formula & space group & case & theory & remark & defect formation energy at mid-gap [eV] \\
\hline
MgZn3Se4 & I-42m & interstitial Zn (Zn(i)), growth conditions most conducive to defect formation & r2SCAN with HSE06 band edges & further charges may be stable & 1.49 \\